First-principles data

Task: estimate the DFT (PBEsol) result for NaLiMgCoF6 in R3.
Answer: modulus of rigidity (Hill average) 33.73 GPa, polycrystalline Young's modulus (Hill) 88.07 GPa, c11 120.4 GPa, c12 53.13 GPa, c13 54.13 GPa and c33 115.2 GPa

Task: estimate the r2SCAN+U result for F₈Fe₅O₄ in Cmmm.
Answer: incompressibility 107 GPa

Task: estimate the AM05 result for CGaTi₃ in Cmcm (uniaxial [001] strain of -0.8%).
Answer: DOS within ~0.2 eV of EF 0.701 states/eV per atom

Q: What does vdW-DF2 give for AgGaPdPt in P4mm?
A: The DOS within ~0.2 eV of EF is 0.319 states/eV per atom and the average Fermi velocity is 7.708 10⁵ m/s.

Task: estimate the DFT (r2SCAN) result for NbRhTa₂ in P4₂/mmc.
Answer: unscreened Drude ħω_p 3.80 eV, lowest-energy plasmon 10.41 eV, plasmonic quality factor −ε1/ε2 at 633 nm 0.06, solar absorptance αs (opaque) 34 %, luminous transmittance of a 10 nm thick film 10 % and spectral width of the hyperbolic regime 0.00 eV

Q: What does r2SCAN+U and HSE06 give for FeNiO₅P in Pnma?
A: The maximum polar-mode LO frequency ωLO is 1191 cm-1.

Task: estimate the DFT (PBEsol) result for LiLuRhSb in F-43m.
Answer: incompressibility 113 GPa

Task: estimate the DFT (r2SCAN) result for AgAl₂InSc₄ in R3̄m.
Answer: Vzz at the Al nucleus 0.22 ×10²¹ V/m², (Vxx − Vyy)/Vzz at the Al site 0.00, absolute value of eQV_zz/h at the aluminum nucleus 0.790 MHz and highest Al NQR frequency 0.237 MHz

Task: estimate the DFT (r2SCAN) result for AlLaZn in Ima2.
Answer: wavelength of the dip in R(λ) 630 nm and reflectance at the dip minimum 57 %

Q: What does r2SCAN+rVV10 give for Ba₂Bi₃GePd₄ in P4̄m2?
A: The spectral width of the hyperbolic regime is 0.00 eV and the avg. Im ε_inter for λ from 800 to 2500 nm is 30.

Q: What does DFT-LDA give for B₂CNi₂Tm in I4/mmm (remark: 4f moments left out)?
A: The magnetic moment is 0.0 Bohr magnetons per atom.

Task: estimate the r2SCAN shifted to the HSE06 gap result for AsIrS in Pca2₁.
Answer: calculated blueshift of the absorption onset from the bandgap 0.82 eV, direct absorption onset at α = 10 μm⁻¹ 3.12 eV, direct-transition absorption coefficient α(589 nm) 0.00 per μm and ideal PCE at 0.5 μm absorber thickness (direct transitions only) 2.7 %